Simulation summary

## CsSc$_{16}$Te$_{20}$ (P$\bar{6}$m2, No. 187)
DFT-PBEsol results
shear modulus: 11 GPa
Young's modulus: 28 GPa

## AsBa4Br4Cl (Immm)
DFT-PBEsol results
bulk modulus: 23 GPa

## La$_{3}$InTe$_{6}$ (P2$_{1}$2$_{1}$2, No. 18)
DFT-HSE06 results
computed band gap: 0.8 eV

## Sr$_{4}$RhZn$_{3}$ (Pmm2, No. 25)
DFT-r2SCAN results
bulk modulus: 29 GPa

## Sr2Pd6CuGe (C2/m)
DFT-r2SCAN results
electrons per atom (filled shells, Pd 4d): 9.5
band centre from the Fermi level (filled shells, Pd 4d): -2.67 eV
electrons per atom (filled shells, Cu 3d): 9.8
band centre from the Fermi level (filled shells, Cu 3d): -2.39 eV
electrons per atom (filled shells, Ge 4s): 1.5
band centre from the Fermi level (filled shells, Ge 4s): -9.19 eV

## Ba$_{3}$SrGe$_{2}$Se$_{8}$ (Pm, No. 6)
B3LYP results
computed smallest direct gap: 2.798 eV

## TiVB$_{2}$ (Amm2, No. 38)
DFT-r2SCAN results
field gradient Vzz (Ti): 1.26 ×10²¹ V/m²
field gradient's asymmetry (Ti): 0.01
quadrupole coupling size (Ti): 7.55 MHz
highest NQR line (Ti): 1.62 MHz
field gradient Vzz (V): 1.81 ×10²¹ V/m²
field gradient's asymmetry (V): 0.10

## FeNi$_{5}$ (110) surface (P4/mmm, No. 123), t$_{film}$ = 3.5 Å
r2SCAN+rVV10 results
work function: 4.9 eV

## Ba4Mn3ZrO12 (R-3m)
r2SCAN+U results
bulk modulus: 134 GPa

## Ca$_{3}$Rh$_{4}$Al$_{12}$ (P6$_{3}$/mmc, No. 194)
DFT-r2SCAN results
states at the Fermi level per eV per atom of its element (Ca 3d): 0.29
states at the Fermi level per eV per atom of its element (Rh 4d): 0.20
states at the Fermi level per eV per atom of its element (Al 3p): 0.23

## K$_{2}$Na$_{4}$Co$_{2}$O$_{5}$ (P4$_{2}$/mnm, No. 136)
r2SCAN+U shifted to the HSE06 gap results
refractive index at long wavelengths: 1.76
electronic permittivity: 3.11
refractive index at 589 nm: 1.82
birefringence at long wavelengths: 0.018
birefringence at 589 nm: 0.011
Abbe number: 17

## SrZr$_{2}$N$_{3}$ (Immm, No. 71)
DFT-r2SCAN results
permittivity at 633 nm (ε1): 3.7
permittivity at 633 nm (ε2): 3.6